[r²SCAN] ZnAlON (Pmc21): effective mass of electrons = 0.30 m0
[GGA-PBEsol] magnesium metagermanate (R3), (0001) biaxial strain, ε = -2.4%: effective mass of electrons = 0.33 m0
[r²SCAN+U] cobalt manganite (P1): effective mass of electrons = 11.00 m0
[r²SCAN+rVV10] Fr2YbI4 (I4/mmm): effective mass of electrons = 0.34 m0
[r²SCAN+U] Li2MnHfO4 (I-4m2): effective mass of electrons = 0.65 m0
[r²SCAN+rVV10] Cs2Tl2TeSe2 (C2/m): effective mass of electrons = 0.58 m0
[r²SCAN] LiSiB6 (Cmce): effective mass of electrons = 0.59 m0
[r²SCAN] TiSn2O4 (P42/mbc): effective mass of electrons = 2.00 m0
[r²SCAN] barium tellurite (Pnma): effective mass of electrons = 2.00 m0
[r²SCAN+rVV10] Tl3PbIn3Br8 (R-3m): effective mass of electrons = 0.31 m0
[r²SCAN+rVV10] Fr4HgBi2 (R-3m): effective mass of electrons = 0.21 m0
[GGA-PBEsol] AuAgF6 (P312): effective mass of electrons = 1.17 m0